We ran r2SCAN on Sr2RhCu3Ga4 (P-4m2) and found that its hyperbolic bandwidth is 0.00 eV and its average interband ε₂ between 800 and 2500 nm is 40.
We ran r2SCAN+SOC on TiMnPt2Ga2 (P-3m1) and found that its orbital magnetic moment of titanium with spins along the a axis is -0.006 Bohr magnetons.
We ran HSEsol on MoAl (100) (P4/nmm) (8.0 Å film) (remark: doubtful: it includes the strain energy of another functional's geometry) and found that its surface energy σ is 2.99 J/m2.
When Ag5Au4Zn4 (I4/m) is calculated with r2SCAN, the Ag 4d partial density of states at the Fermi level per eV per Ag atom is 0.039, the Au 5d partial density of states at the Fermi level per eV per Au atom is 0.070 and the Zn 3d partial density of states at the Fermi level per eV per Zn atom is 0.004.